Computed values

## Ti-Mn-Fe compound Ti3Mn2Fe (P4/mmm, #123)
r2SCAN results
Ti 3d PDOS at E_F (states/eV/Ti atom): 0.47
Mn 3d PDOS at E_F (states/eV/Mn atom): 0.84
Fe 3d PDOS at E_F (states/eV/Fe atom): 0.46

## Sn4SbTe5 (I4/m, #87)
r2SCAN+rVV10 results
Sn 5s PDOS at E_F (states/eV/Sn atom): 0.017
Sn 5p PDOS at E_F (states/eV/Sn atom): 0.52
Sb 5s PDOS at E_F (states/eV/Sb atom): 0.014
Sb 5p PDOS at E_F (states/eV/Sb atom): 1.48
Te 5s PDOS at E_F (states/eV/Te atom): 0.067
Te 5p PDOS at E_F (states/eV/Te atom): 0.10

## AuIn6Ge2 (gold indium germanide) (P-62m, #189)
r2SCAN results
Au 5d PDOS at E_F (states/eV/Au atom): 0.079
In 5s PDOS at E_F (states/eV/In atom): 0.14
In 5p PDOS at E_F (states/eV/In atom): 0.22
Ge 4s PDOS at E_F (states/eV/Ge atom): 0.082
Ge 4p PDOS at E_F (states/eV/Ge atom): 0.43

## Sc3Ni2Cu (P4/mmm)
r2SCAN results
Sc 3d PDOS at E_F (states/eV/Sc atom): 0.64
Ni 3d PDOS at E_F (states/eV/Ni atom): 0.43
Cu 3d PDOS at E_F (states/eV/Cu atom): 0.12

## AgCu2SnTe4 (silver copper tin telluride) (I-42m, #121)
r2SCAN+rVV10 results
Ag 4d PDOS at E_F (states/eV/Ag atom): 0.19
Cu 3d PDOS at E_F (states/eV/Cu atom): 0.37
Sn 5s PDOS at E_F (states/eV/Sn atom): 0.014
Sn 5p PDOS at E_F (states/eV/Sn atom): 0.080
Te 5s PDOS at E_F (states/eV/Te atom): 0.010
Te 5p PDOS at E_F (states/eV/Te atom): 0.60

## Fe-Co-Zn compound Fe2Co3Zn (Cmmm, #65)
r2SCAN results
Fe 3d PDOS at E_F (states/eV/Fe atom): 0.16
Co 3d PDOS at E_F (states/eV/Co atom): 0.53
Zn 3d PDOS at E_F (states/eV/Zn atom): 0.027

## Sc-Pd-Pt-In compound ScPdPtIn (F-43m, #216)
r2SCAN results
Sc 3d PDOS at E_F (states/eV/Sc atom): 0.56
Pd 4d PDOS at E_F (states/eV/Pd atom): 0.24
Pt 5d PDOS at E_F (states/eV/Pt atom): 0.26
In 5s PDOS at E_F (states/eV/In atom): 0.061
In 5p PDOS at E_F (states/eV/In atom): 0.46

## NbTe3 (niobium telluride) (P21/m, #11)
r2SCAN+rVV10 results
Nb 4d PDOS at E_F (states/eV/Nb atom): 0.45
Te 5s PDOS at E_F (states/eV/Te atom): 0.006
Te 5p PDOS at E_F (states/eV/Te atom): 0.12

## Ca3Bi2O (calcium bismuth oxide) (Cmcm, #63)
r2SCAN+rVV10 results
Ca 3d PDOS at E_F (states/eV/Ca atom): 0.046
Bi 6s PDOS at E_F (states/eV/Bi atom): 0.015
Bi 6p PDOS at E_F (states/eV/Bi atom): 0.28
O 2p PDOS at E_F (states/eV/O atom): 0.003

## SrMgPd2In4 (Amm2)
r2SCAN results
Sr 4d PDOS at E_F (states/eV/Sr atom): 0.25
Pd 4d PDOS at E_F (states/eV/Pd atom): 0.14
In 5s PDOS at E_F (states/eV/In atom): 0.044
In 5p PDOS at E_F (states/eV/In atom): 0.32

## Sr2CaCu4O8 (strontium calcium copper oxide) (Cmmm, #65)
r2SCAN results
Sr 4d PDOS at E_F (states/eV/Sr atom): 0.013
Ca 3d PDOS at E_F (states/eV/Ca atom): 0.006
Cu 3d PDOS at E_F (states/eV/Cu atom): 0.37
O 2p PDOS at E_F (states/eV/O atom): 0.18

## YSc6S8 (yttrium scandium sulfide) (Fm-3m, #225)
r2SCAN results
Y 4d PDOS at E_F (states/eV/Y atom): 0.57
Sc 3d PDOS at E_F (states/eV/Sc atom): 0.71
S 3p PDOS at E_F (states/eV/S atom): 0.057

## VOI2 (Immm, #71)
r2SCAN+U+rVV10 results
V 3d PDOS at E_F (states/eV/V atom): 0.093
O 2p PDOS at E_F (states/eV/O atom): 0.019
I 5p PDOS at E_F (states/eV/I atom): 0.12

## La-Ni-Bi compound La5Ni2Bi (I4/mcm, #140)
r2SCAN results
La 5d PDOS at E_F (states/eV/La atom): 0.95
La 4f PDOS at E_F (states/eV/La atom): 0.10
Ni 3d PDOS at E_F (states/eV/Ni atom): 0.31
Bi 6s PDOS at E_F (states/eV/Bi atom): 0.032
Bi 6p PDOS at E_F (states/eV/Bi atom): 0.20

## Mn2YAsN (Cmcm, #63)
r2SCAN results
Y 4d PDOS at E_F (states/eV/Y atom): 0.34
Mn 3d PDOS at E_F (states/eV/Mn atom): 0.63
As 4s PDOS at E_F (states/eV/As atom): 0.012
As 4p PDOS at E_F (states/eV/As atom): 0.14
N 2p PDOS at E_F (states/eV/N atom): 0.070

## MgNi3Ga2 (P63/mmc)
r2SCAN results
Ni 3d PDOS at E_F (states/eV/Ni atom): 0.39
Ga 4s PDOS at E_F (states/eV/Ga atom): 0.036
Ga 4p PDOS at E_F (states/eV/Ga atom): 0.29